## bixbyite In2O3 [Ia-3, no. 206], vacancy-F pair (V_{In}–F_{i})
HSE06 results
remark: v_In–F_i(0) can rearrange into a lower defect; the host may rearrange around v_In–F_i(0); v_In–F_i can rearrange into a lower defect
total magnetization for charge state q = 0: 2 Bohr magnetons

## LaGa3SnS7 [P21/c]
r2SCAN results
Bader volume averaged over La sites: 21.9 Å^3
Bader volume averaged over Ga sites: 12.5 Å^3
Bader volume averaged over Sn sites: 25.6 Å^3
Bader volume averaged over S sites: 29.2 Å^3

## GaAgNaF6 [P42nm, no. 102]
r2SCAN results
net spin moment: 0.00 μ_B/atom

## TlRe2Hf3 [P4/mmm, no. 123]
r2SCAN results
Re-site Vzz: 16.6 ×10²¹ V/m²
EFG asymmetry parameter η at the Re site: 0.00
unsigned quadrupole coupling constant (QCC) of Re: 779 MHz
highest ν_NQR(Re): 234 MHz
Tl-site Vzz: -4.48 ×10²¹ V/m²
EFG asymmetry parameter η at the Tl site: 0.00

## Fe2LaBa2O7 [I4/mmm, no. 139]
r2SCAN results
average spin moment per Fe atom including induced moments: 4.37 Bohr magnetons

## NaCa2Si3O8(OH) [P-1], interstitial Si
r²SCAN with HSE06 band edges results
zero-phonon line for hole capture in charge state +1: 4.56 eV
Franck–Condon shift for hole capture at charge +1: 2.06 eV
mean phonon energy ħω for hole capture at q = +1: 69 meV
Huang–Rhys factor (lower bound) for hole capture in the +1 charge state: 29.8
crossing-point barrier for nonradiative multiphonon hole capture by the center in charge state +1: 0.76 eV
free-to-bound emission peak (radiative hole capture, initial q = +1): 2.50 eV

## (10-12) CoBa3N3 surface [P63/m, no. 176]
r2SCAN results
E_surf: 0.56 J m⁻²

## YOF [Fddd, no. 70], electrons as charge carriers
r²SCAN with spin–orbit coupling results
largest ratio of power factor to scattering time at 300 K: 3.1 ×10¹⁰ W/(m K² s)
largest ratio of power factor to scattering time at 600 K: 8.6 ×10¹⁰ W/(m K² s)
largest ratio of power factor to scattering time at 900 K: 16 ×10¹⁰ W/(m K² s)

## glaserite-type Mo2NaCs3O8
r2SCAN results
root-mean-square displacement of cesium along the c axis at 298 K: 0.134 Å
rms thermal displacement of Cs atoms normal to the c axis at 298 K: 0.162 Å
root-mean-square displacement of sodium along the c axis at 298 K: 0.170 Å
rms thermal displacement of Na atoms normal to the c axis at 298 K: 0.153 Å
root-mean-square displacement of molybdenum along the c axis at 298 K: 0.117 Å
rms thermal displacement of Mo atoms normal to the c axis at 298 K: 0.132 Å

## SnPaNa2Te4 [P2/m, no. 10]
r²SCAN+rVV10 results
magnetization: 0.045 T

## GaAlMgO4 [Imma, no. 74]
HSE06 results
V/N: 9.9 Å³ per atom

## AuSc4GeO [Cmcm, no. 63]
r2SCAN results
reflectance at 450 nm: 40 %
reflectance at 550 nm: 46 %
reflectance at 633 nm: 49 %
reflectance at 650 nm: 49 %

## NbO5P [Cc, no. 9]
r2SCAN results
calculated minimum direct band gap: 3.81 eV

## Al0.5Ga0.5As/Al0.0625Ga0.9375As0.9375P0.0625 on GaAs(001)
HSE06 with spin–orbit coupling results
conduction band lineup (second layer measured from the first layer): -0.308 eV
valence band lineup (first layer measured from the second layer): -0.231 eV
calculated energy gap of the first layer: 1.956 eV
calculated energy gap of the second layer: 1.417 eV

## ScHfZnAl [P4mm]
r2SCAN results
imaginary part of the interband dielectric function at 0.5 eV: 43
imaginary part of the interband dielectric function at 0.75 eV: 28
imaginary part of the interband dielectric function at 1 eV: 25
imaginary part of the interband dielectric function at 1.25 eV: 30
imaginary part of the interband dielectric function at 1.5 eV: 32
imaginary part of the interband dielectric function at 2 eV: 25

## AgSnO(PO4) [C2/c], C on O's site, site 8f at 0.18 0.42 0.9
HSE06 results
(-/2-) level relative to the valence band maximum: 2.84 eV
(-/2-) level's depth below the conduction band minimum: 0.35 eV

## K3Ti(O2)2F3 [Cmcm]
HSE06 results
calculated minimum direct band gap: 4.61 eV
calculated band gap in the presence of spin-orbit coupling: 4.61 eV

## V6IrGa [Amm2]
r2SCAN results
reflectance at 450 nm: 55 %
reflectance at 550 nm: 57 %
reflectance at 633 nm: 63 %
reflectance at 650 nm: 64 %

## MnBe2RbCl8 [P-1, no. 2]
HSE06 results
maximum absolute site-projected moment within Mn spheres: 3.83 Bohr magnetons

## zinc-blende GaP [F-43m, no. 216], O-for-P substitution
DD-RSH-CAM results
(+/0) level relative to the valence band maximum: 1.33 eV
(+/0) level's depth below the conduction band minimum: 0.99 eV
(0/-) level relative to the valence band maximum: 1.75 eV
(0/-) level's depth below the conduction band minimum: 0.57 eV
measured: GaP (F-43m): defect level above the valence band = 1.453 eV (for O, donor, first electron, P site, optical threshold from valence band to 1S(A1), optical absorption threshold), defect level below the conduction band = 898 meV (for O, donor, P site)

## Cs2LiCuH4 [Fddd]
r2SCAN results
electron DOS mass mde: 0.69 m_0
effective density of states in the conduction band at 300 K: 1.4e+19 cm^-3
ΔE to next CB: 0.90 eV
effective mass of a hole (m*h): 1.7 m_0
m*_DOS,h: 2.9 m_0
effective valence band density of states (300 K): 1.3e+20 cm^-3

## Rb3SbS3 [P213, no. 198]
r²SCAN+rVV10 results
compression modulus: 17 GPa

## Cs18Br19 [P2/m, no. 10]
r²SCAN+rVV10 results
E_f: -2.00 eV per atom

## In5As4Sb [Imm2, no. 44]
r2SCAN results
lowest optical phonon frequency at Γ (imaginary shown as negative): 40.70 cm-1